{"compound": "Pt3SiGe", "space_group": "Cmcm", "method": "DFT-PBE", "mean distance from Si to its 7 nearest neighbours [Å]": 2.512}
{"compound": "L12 Ni3Sn", "space_group": "Pm-3m", "method": "DFT (LDA)", "energy of formation [eV per atom]": -0.24, "expt.": "Ni3Sn (LT, P63/mmc): formation enthalpy -99.6 kJ/mol (298 K, nominal composition Ni0.74Sn0.26, tin solution calorimetry)"}